Calculated properties

[r2SCAN] RhAu5Zn6 [No. 71]: Rh 4d contribution to N(EF) in states per eV per Rh atom = 0.80, Au 5d contribution to N(EF) in states per eV per Au atom = 0.071, Zn 3d contribution to N(EF) in states per eV per Zn atom = 0.007
[r2SCAN+rVV10] BaYPdTe3 [No. 63]: Ba 5d contribution to N(EF) in states per eV per Ba atom = 0.13, Y 4d contribution to N(EF) in states per eV per Y atom = 0.22, Pd 4d contribution to N(EF) in states per eV per Pd atom = 1.02, Te 5s contribution to N(EF) in states per eV per Te atom = 0.010, Te 5p contribution to N(EF) in states per eV per Te atom = 0.56
[r2SCAN] FeCuSb4 [No. 10]: Fe 3d contribution to N(EF) in states per eV per Fe atom = 0.76, Cu 3d contribution to N(EF) in states per eV per Cu atom = 0.14, Sb 5s contribution to N(EF) in states per eV per Sb atom = 0.042, Sb 5p contribution to N(EF) in states per eV per Sb atom = 0.34
[r2SCAN] Pd2Pt2Sn [No. 12]: Pd 4d contribution to N(EF) in states per eV per Pd atom = 0.39, Pt 5d contribution to N(EF) in states per eV per Pt atom = 0.61, Sn 5s contribution to N(EF) in states per eV per Sn atom = 0.076, Sn 5p contribution to N(EF) in states per eV per Sn atom = 0.31
[r2SCAN] Mg4NiPd2 [No. 166]: Ni 3d contribution to N(EF) in states per eV per Ni atom = 0.60, Pd 4d contribution to N(EF) in states per eV per Pd atom = 0.12
[r2SCAN] Na3NiMn3S8 [No. 166]: Ni 3d contribution to N(EF) in states per eV per Ni atom = 0.34, Mn 3d contribution to N(EF) in states per eV per Mn atom = 0.60, S 3p contribution to N(EF) in states per eV per S atom = 0.40
[r2SCAN] Mo2CuAl5 [No. 123]: Mo 4d contribution to N(EF) in states per eV per Mo atom = 0.23, Cu 3d contribution to N(EF) in states per eV per Cu atom = 0.051, Al 3p contribution to N(EF) in states per eV per Al atom = 0.043
[r2SCAN+rVV10] Cu2InGeTe4 [I-42m]: Te 5p contribution to N(EF) in states per eV per Te atom = 0.58
[r2SCAN] Ti3Nb2Zn3 [Immm]: Ti 3d contribution to N(EF) in states per eV per Ti atom = 1.03, Nb 4d contribution to N(EF) in states per eV per Nb atom = 0.79, Zn 3d contribution to N(EF) in states per eV per Zn atom = 0.019
[r2SCAN+rVV10] La4AsP2O [No. 63]: La 5d contribution to N(EF) in states per eV per La atom = 0.66, La 4f contribution to N(EF) in states per eV per La atom = 0.052, As 4s contribution to N(EF) in states per eV per As atom = 0.004, As 4p contribution to N(EF) in states per eV per As atom = 0.050, P 3p contribution to N(EF) in states per eV per P atom = 0.046, O 2p contribution to N(EF) in states per eV per O atom = 0.049
[r2SCAN] La3Pd4Ge4 [No. 71]: La 5d contribution to N(EF) in states per eV per La atom = 0.86, La 4f contribution to N(EF) in states per eV per La atom = 0.091, Pd 4d contribution to N(EF) in states per eV per Pd atom = 0.30, Ge 4s contribution to N(EF) in states per eV per Ge atom = 0.024, Ge 4p contribution to N(EF) in states per eV per Ge atom = 0.58
[r2SCAN] Y2AsSe [No. 166]: Y 4d contribution to N(EF) in states per eV per Y atom = 0.57, As 4s contribution to N(EF) in states per eV per As atom = 0.004, As 4p contribution to N(EF) in states per eV per As atom = 0.070, Se 4p contribution to N(EF) in states per eV per Se atom = 0.075
[r2SCAN+rVV10] Ag3AuI8 [No. 12]: Ag 4d contribution to N(EF) in states per eV per Ag atom = 0.35, Au 5d contribution to N(EF) in states per eV per Au atom = 0.35, I 5p contribution to N(EF) in states per eV per I atom = 0.70
[r2SCAN] Zr6IrC4 [No. 63]: Zr 4d contribution to N(EF) in states per eV per Zr atom = 0.31, Ir 5d contribution to N(EF) in states per eV per Ir atom = 0.21, C 2p contribution to N(EF) in states per eV per C atom = 0.070
[r2SCAN] ZrMnNiAl5 [No. 107]: Zr 4d contribution to N(EF) in states per eV per Zr atom = 0.68, Mn 3d contribution to N(EF) in states per eV per Mn atom = 1.66, Ni 3d contribution to N(EF) in states per eV per Ni atom = 0.75, Al 3p contribution to N(EF) in states per eV per Al atom = 0.20
[r2SCAN] Mo3CoB3 [No. 63]: Mo 4d contribution to N(EF) in states per eV per Mo atom = 0.61, Co 3d contribution to N(EF) in states per eV per Co atom = 0.98, B 2p contribution to N(EF) in states per eV per B atom = 0.097